First-principles data

| Crystal | Symmetry | Case | Theory | Remark | Result |
|---|---|---|---|---|---|
| Na3YCr2S6 | #12 | - | r²SCAN | - | formation energy relative to the convex hull 41 meV per atom; cohesive energy of the solid 4.19 eV atom⁻¹; density 3.23 g/cm3 |
| K3H2Cl | P-3m1 | - | r2SCAN+rVV10 | - | nearest-neighbour K–H distance 2.86 Å; nearest-neighbour K–Cl distance 3.07 Å |
| AgPdRhF6 | #102 | - | r²SCAN | - | nearest-neighbour Rh–F distance 1.99 Å; nearest-neighbour Pd–F distance 2.19 Å; nearest-neighbour Ag–F distance 2.29 Å |
| Ba4RhO6 | #167 | - | r²SCAN | may be too low, without LO-TO splitting | highest phonon frequency ω_max 511 1/cm |
| FeNiAl2 | #123 | - | PBEsol+SOC | - | density of states within about 0.2 eV of the Fermi energy 0.554 states/eV per atom |
| BeZnSe2 | #26 | - | r²SCAN | - | calculated minimum direct energy gap 2.977 eV |
| Cu6NiGeS8 | #216 | - | r²SCAN | metallic, and in good metals electrons carry most of the heat | Pugh's ductility index (B/G) 3.17; longitudinal sound velocity 5.18 km/s; transverse acoustic velocity 2.44 km/s; Debye-averaged speed of sound 2.75 km/s; θ_Debye 315 K; minimum lattice thermal conductivity κ_min 0.83 W/mK |
| BaAl2Te2Se2 | #66 | negative charge carriers (e⁻) | r2SCAN+SOC | - | Seebeck coefficient S at T = 900 K and doping concentration 1e+18 cm⁻³ -556 μV K⁻¹; Seebeck coefficient S at T = 900 K and doping concentration 1e+19 cm⁻³ -360 μV K⁻¹; Seebeck coefficient S at T = 900 K and doping concentration 1e+20 cm⁻³ -186 μV K⁻¹; Seebeck coefficient S at T = 900 K and doping concentration 1e+21 cm⁻³ -93 μV K⁻¹ |
| GeSi | #51 | - | r²SCAN | - | static dielectric constant ε0 13.4 |
| Ti4PAsBiSb | P2/m | +1.5% biaxial strain in the (001) plane | GGA-PBEsol | - | lowest optical phonon frequency at Γ (imaginary shown as negative) 58.21 1/cm |
| SrCaFe(PO4)2 | P-1 | - | r2SCAN+U | - | elastic constant C45 -1.8 GPa; elastic constant C46 -0.5 GPa; elastic constant C56 5.2 GPa |
| ScTi2Al5 | #139 | - | r²SCAN | - | nearest-neighbour Ti–Al distance 2.76 Å; nearest-neighbour Sc–Al distance 2.83 Å |
| monoclinic hafnium oxide | - | Hf monovacancy (V_Hf) | PBE0 | the host may rearrange around v_Hf(-1); v_Hf(-4) may not be converged | (-/4-) transition level above the valence band 2.47 eV |
| BN | F-43m | Be on B's site next to a vacancy of B | HSE06 | Be_B–v_B can rearrange into a lower defect | pair binding energy for EF at the VBM (energy cost of separating the pair) 0.64 eV; pair binding energy for EF at midgap (energy cost of separating the pair) -0.61 eV; pair binding energy for neutral pair from neutral constituents (energy cost of separating the pair) 0.89 eV |
| Au2Ga3Al | P-4m2 | - | r²SCAN | - | bulk modulus K 94 GPa |
| FeMoTe2 | #156 | - | r2SCAN+SOC | - | Fe orbital moment for magnetization along the a axis 0.065 μ_B; Mo orbital moment for magnetization along the a axis 0.006 μ_B |
| NaSmSe2 | #166 | interstitial Se (Se_i), in the growth that favours it most | r2SCAN+rVV10 with HSE06 band edges | further charges may be stable | defect formation energy at the valence band maximum (q = +2) 0.85 eV; defect formation energy at the valence band maximum (q = +1) 1.27 eV; defect formation energy at the valence band maximum (q = 0) 1.65 eV; defect formation energy at the valence band maximum (q = -2) 6.50 eV |
| SmZnPO(0001) | #166 | - | r²SCAN | 4f levels left out | VBM depth below vacuum 4.59 eV |
| ZrPtSn | #216 | - | r²SCAN | signs depend on the cell's orientation | EO coefficient r41 0.17 pm/V |
| Na3AmF8 | #139 | - | r²SCAN | - | E_form -3.09 eV atom⁻¹ |
| HgCd7Te8 | F-43m | - | r²SCAN | - | fixed-lattice dE_VBM/dT at 300 K 0.13 meV/K; shift of the valence band top due to zero-point vibrations in a fixed cell 21 meV; valence band edge shift at 300 K (fixed lattice) 50 meV |
| MgVO2 | #227 | - | r2SCAN+U | - | E_form -2.59 eV atom⁻¹ |
| Zr2WTi2C5 | #160 | - | revTPSS | doubtful: it includes the strain energy of another functional's geometry | E_form -0.79 eV atom⁻¹ |
| Mg2Cd3Se2Te3 | #44 | at 8 GPa | SevenNet-l3i5 (machine-learned potential) | - | cell volume per atom 28.2 Å3/atom |